Simulation summary

Y2Ni2Pt5Ga (space group P4/mbm) | r²SCAN | E_hull 30 meV/atom | atomisation energy per atom 5.75 eV/atom | density of states at the Fermi level 0.60 per eV per atom | unrenormalised electronic heat capacity coefficient 14.1 mJ/(mol K²) | calculated density 13.64 g/cm³ | heat of formation with spin-orbit effects included -0.849 eV/atom
Fe₄Rh₃Ir (space group No. 47) | r²SCAN | E_hull 11 meV/atom | atomisation energy per atom 5.48 eV/atom | density of states at the Fermi level 0.82 per eV per atom | unrenormalised electronic heat capacity coefficient 15.44 mJ/(mol K²) | calculated density 11.18 g/cm³ | heat of formation with spin-orbit effects included -0.212 eV/atom
Ti₂InC (space group No. 160) | r²SCAN | E_hull 28 meV/atom | atomisation energy per atom 5.61 eV/atom | density of states at the Fermi level 0.28 per eV per atom | unrenormalised electronic heat capacity coefficient 2.68 mJ/(mol K²) | calculated density 6.15 g/cm³ [measured: Ti2InC (P63/mmc): density = 6.2 g/cm³ (theoretical density from lattice parameters)]
La₃AgAl₂ (space group No. 123) | r²SCAN | E_hull 56 meV/atom | atomisation energy per atom 3.98 eV/atom | density of states at the Fermi level 0.56 per eV per atom | unrenormalised electronic heat capacity coefficient 7.92 mJ/(mol K²) | calculated density 5.79 g/cm³
Hf₂CuSi (space group No. 11) | r²SCAN | E_hull 55 meV/atom | atomisation energy per atom 5.88 eV/atom | density of states at the Fermi level 0.72 per eV per atom | unrenormalised electronic heat capacity coefficient 6.76 mJ/(mol K²) | calculated density 10.84 g/cm³ | heat of formation with spin-orbit effects included -0.563 eV/atom
Ca₂ZnGa₄Al₃ (space group No. 115) | r²SCAN | E_hull 45 meV/atom | atomisation energy per atom 3.15 eV/atom | density of states at the Fermi level 0.19 per eV per atom | unrenormalised electronic heat capacity coefficient 4.6 mJ/(mol K²) | calculated density 4.25 g/cm³
Li2SbBr6 (space group Pnnm) | r2SCAN+rVV10 | E_hull 17 meV/atom | atomisation energy per atom 2.71 eV/atom | density of states at the Fermi level 0.19 per eV per atom | unrenormalised electronic heat capacity coefficient 4.14 mJ/(mol K²) | calculated density 4.21 g/cm³ | heat of formation with spin-orbit effects included -1.045 eV/atom
Co₂TeSeBr₂ (space group No. 25) | r2SCAN+rVV10 | E_hull 139 meV/atom | atomisation energy per atom 3.34 eV/atom | density of states at the Fermi level 0.16 per eV per atom | unrenormalised electronic heat capacity coefficient 2.28 mJ/(mol K²) | calculated density 6.08 g/cm³ | heat of formation with spin-orbit effects included -0.311 eV/atom
Ti₂V₂Ni (space group No. 139) | r²SCAN | E_hull 0.0 meV/atom | atomisation energy per atom 4.85 eV/atom | density of states at the Fermi level 1.06 per eV per atom | unrenormalised electronic heat capacity coefficient 12.50 mJ/(mol K²) | calculated density 6.07 g/cm³
Ba₂RhZn₂ (space group No. 12) | r²SCAN | E_hull 50 meV/atom | atomisation energy per atom 2.79 eV/atom | density of states at the Fermi level 0.65 per eV per atom | unrenormalised electronic heat capacity coefficient 7.70 mJ/(mol K²) | calculated density 5.70 g/cm³
Sr₂Pt₃AuSi₄ (space group No. 115) | r²SCAN | E_hull 21 meV/atom | atomisation energy per atom 5.14 eV/atom | density of states at the Fermi level 0.38 per eV per atom | unrenormalised electronic heat capacity coefficient 9.0 mJ/(mol K²) | calculated density 9.51 g/cm³ | heat of formation with spin-orbit effects included -0.861 eV/atom
PtAuBi6 (space group R-3) | r2SCAN+rVV10 | E_hull 60 meV/atom | atomisation energy per atom 3.20 eV/atom | density of states at the Fermi level 0.44 per eV per atom | unrenormalised electronic heat capacity coefficient 8.40 mJ/(mol K²) | calculated density 12.16 g/cm³ | heat of formation with spin-orbit effects included -0.006 eV/atom